DFT results

1. boron carbide (B4C) in Cm, no. 8: r2SCAN, at 300 K with vibrations unit-cell volume 219.3 Å³, number of formula units Z 6